Simulation summary

Task: estimate the r2SCAN+U result for Zn3FeInO6 (space group R3m).
Answer: magnetic moment 0.00 μB per atom

Task: estimate the HSE06 result for BaCu2MgO8V2 (space group P-3).
Answer: lowest optical phonon at the zone centre (negative if imaginary) 62.10 cm⁻¹

Task: estimate the PBEsol result for the (100) surface of UBN (space group Cmcm) (5.3 Å film).
Answer: density of states within about 0.2 eV of the Fermi level 1.613 states/eV per atom

Q: What does r2SCAN give for PdPt9Ga2 (space group P4/mmm)?
A: The mean Bader basin volume (Pd) is 13.7 Å³, the mean Bader basin volume (Pt) is 16.3 Å³ and the mean Bader basin volume (Ga) is 10.1 Å³.

Q: What does r2SCAN give for CaCuF4 (calcium copper fluoride) (space group I4/mcm) (absolute temperature 600 K)?
A: The frequency below which heat is carried in 100 nm grains (50%) is 73 cm-1 and the frequency below which heat is carried in 100 nm grains (90%) is 251 cm-1.

Q: What does r2SCAN+rVV10 with HSE06 band edges give for CaMoO4(001) [I41/a] on a GeS(001) [Pnma] substrate?
A: The valence offset (film less substrate) is -3.05 eV and the conduction offset (film less substrate) is 0.08 eV.

Q: What does HSE06+SOC give for n-type carriers in Ba3O13P4 (space group P-1)?
A: The Seebeck coefficient at 300 K (doping 1e+18 per cm³) is -404 μV/K, the Seebeck coefficient at 300 K (doping 1e+19 per cm³) is -213 μV/K and the Seebeck coefficient at 300 K (doping 1e+20 per cm³) is -68 μV/K.

Task: estimate the r2SCAN result for Zn14GaAl (space group P4/mmm).
Answer: field gradient Vzz (Al) 0.28 ×10²¹ V/m², field gradient's asymmetry (Al) 0.00, quadrupole coupling size (Al) 0.986 MHz and highest NQR line (Al) 0.296 MHz

Task: estimate the r2SCAN with HSE06 band edges result for carbon incorporated on the phosphorus sublattice (CP) in AsCa4OP (space group I4mm).
Answer: zero phonon line (electron capture at charge 0) 1.05 eV, relaxation energy (electron capture at charge 0) 0.42 eV, mean phonon energy (electron capture at charge 0) 32 meV, lower bound on the Huang Rhys factor (electron capture at charge 0) 13.1, classical barrier to nonradiative capture (electron capture at charge 0) 0.24 eV and emission peak if radiative (electron capture at charge 0) 0.63 eV

Q: What does r2SCAN give for TiCr2Mn (space group F-43m)?
A: The states at the Fermi level is 0.78 per eV per atom.

Task: estimate the r2SCAN+rVV10 result for Np(HF2)F4 (space group C2/m).
Answer: site moments (Np) 1.74 μB

Q: What does r2SCAN give for the 193Ir Mössbauer spectrum of SrIrSn2 (space group Cmcm)?
A: The isomer shift against Ir metal (Ir) is -0.18 mm/s.